| Formula | Space group | Method | Result |
|---|---|---|---|
| Ag2InGaSe4 | I-42m | rMS-RPBEl | volume of the unit cell 432.4 Å³; number of formula units Z 2 |
| NaIn(TeO3)2 | Pbca | optB88-vdW | volume of the unit cell 1218 Å³; number of formula units Z 8 |
| Sc3RhGa2 | P4/mmm | r2SCAN+D3(BJ)-ATM | volume of the unit cell (6 atoms) 106.4 Å³; volume per atom 17.74 Å³ |
| skutterudite cobalt triarsenide | - | BLYP | volume of the unit cell (Z = 8) 602.6 Å³ |
| IrRhHgGa | F-43m | optB86b-vdW | volume of the unit cell 249.4 Å³; number of atoms in the cell 16 |
| full-Heusler TiFe2Sn | - | PBEsol | volume of the unit cell 211.6 Å³; number of formula units Z 4 |
| Sc2Se2Te | Immm | GAM | volume of the unit cell 286.5 Å³; number of formula units Z 2; volume per atom 28.65 Å³ |
| B2NAs | P-4m2 | revPBE | volume of the unit cell (4 atoms) 38.93 Å³ |